First-principles data

We ran r²SCAN on SrHf(BO3)2 (R-3) and found that its C15 is -14.5 GPa.
When hexagonal BaCu₂Al (P6₃/mmc) is calculated with r²SCAN, the C11 is 124 GPa, the C12 is 43.4 GPa, the C13 is 17.6 GPa, the C33 is 91.8 GPa and the C44 is 8.2 GPa.
When tetragonal EuIn (P4/mmm) is calculated with r²SCAN, the C11 is 48.5 GPa, the C12 is 30.9 GPa, the C13 is 32.0 GPa, the C33 is 49.4 GPa, the C44 is 36.8 GPa and the C66 is 35.9 GPa.
We ran r²SCAN on orthorhombic PdAu₅In₂ (Pbam) and found that its C11 is 159 GPa, its C12 is 116 GPa, its C13 is 130 GPa, its C22 is 158 GPa, its C23 is 129 GPa and its C33 is 149 GPa.
We ran r²SCAN on monoclinic Rb₅NpO₆ (C2/m) and found that its C46 is -2.6 GPa.
When monoclinic ZnSnSbP (Cc) is calculated with r2SCAN+rVV10, the C11 is 113 GPa, the C12 is 25.0 GPa, the C13 is 46.2 GPa, the C22 is 112 GPa, the C23 is 46.2 GPa and the C33 is 92.2 GPa.
We ran r²SCAN on tetragonal NbO(AsO₄) (P4/n) and found that its C16 is 3.0 GPa.
When orthorhombic LuOs₂Al₁₀ (Cmcm) is calculated with r²SCAN, the C44 is 80.1 GPa, the C55 is 71.5 GPa and the C66 is 57.6 GPa.
We ran r²SCAN on hexagonal V₆Ge₂P (P6̄2m) and found that its C11 is 231 GPa, its C12 is 97.4 GPa, its C13 is 56.7 GPa, its C33 is 224 GPa and its C44 is 98.9 GPa.
When BeSiAsP (I212121) is calculated with r²SCAN, the C44 is 84.6 GPa, the C55 is 84.8 GPa and the C66 is 84.0 GPa.
When rhombohedral Sr₂CoIr (R3m) is calculated with r2SCAN+rVV10, the C11 is 106 GPa, the C12 is 42.4 GPa, the C13 is 6.4 GPa, the C33 is 47.4 GPa, the C44 is 4.2 GPa and the C14 is 1.8 GPa.
When monoclinic Gd₃Y₁₃O₂₄ (C2) is calculated with r²SCAN, the C46 is -0.1 GPa.
We ran r2SCAN+U on triclinic Mn₆O₅F₇ (P1) and found that its C24 is -22.4 GPa, its C25 is -15.4 GPa, its C26 is -54.2 GPa, its C34 is -24.0 GPa, its C35 is -28.2 GPa and its C36 is -19.2 GPa.
We ran r²SCAN on orthorhombic CaLaCuSe₂S (Cmcm) and found that its C11 is 116 GPa, its C12 is 34.3 GPa, its C13 is 25.9 GPa, its C22 is 76.8 GPa, its C23 is 38.2 GPa and its C33 is 90.7 GPa.
When A-site-ordered perovskite YCu3Mn4O12 (Im-3) is calculated with r2SCAN+U, the C11 is 357 GPa, the C12 is 152 GPa and the C44 is 112 GPa.
When MgNiIn2 (Cmcm) is calculated with r²SCAN, the C44 is 28.3 GPa, the C55 is 48.5 GPa and the C66 is 29.0 GPa.